At the PBEsol level, neutral Sb(In) (site 4 of 4) in In4CdSb4Se (Cm) (simulation box of 30 atoms) shows a mean outward shift of the defect site's first shell of neighbours of 0.125 Å and a largest shift of a host atom of 0.185 Å.
At the r2SCAN level, neutral Ni(Se) in Bi2Ni3Se2 (I2_13) (simulation box of 28 atoms) shows a mean outward shift of the defect site's first shell of neighbours of -0.218 Å and a largest shift of a host atom of 0.350 Å.
According to PBEsol, neutral Vac(Na) in Na2WO4 (disodium tungstate) (Fd-3m) (simulation box of 28 atoms) has a mean outward shift of the defect site's first shell of neighbours of 0.102 Å and a largest shift of a host atom of 0.131 Å.
According to r2SCAN, neutral Nb(Ru) in FeRu2Nb (Fm-3m) (simulation box of 32 atoms) has a mean outward shift of the defect site's first shell of neighbours of 0.034 Å and a largest shift of a host atom of 0.063 Å.
At the HSE06 level, neutral Vac(Na) (site 5 of 5) in NiNa4TeO6 (P-1) (simulation box of 48 atoms) shows a mean outward shift of the defect site's first shell of neighbours of 0.085 Å and a largest shift of a host atom of 0.409 Å.
According to r2SCAN, neutral Vac(Ir) in Al4NiRh2Ir (R-3m) (simulation box of 32 atoms) has a mean outward shift of the defect site's first shell of neighbours of -0.084 Å and a largest shift of a host atom of 0.090 Å.
According to r2SCAN, a neutral N vacancy (next to 3 In and 3 Sc) in ScIn2AlN4 (R-3m) (32-atom cell) has a mean outward shift of the defect site's first shell of neighbours of -0.003 Å and a largest shift of a host atom of 0.057 Å.
According to r2SCAN, a neutral Ta vacancy in TaPd (P4/mmm) (32-atom cell) has a mean outward shift of the defect site's first shell of neighbours of -0.032 Å and a largest shift of a host atom of 0.059 Å.